At the r2SCAN+rVV10 level, Tl₂PtBr₄ [P4/mmm] shows a unit cell volume (7 atoms) of 232.3 Å³.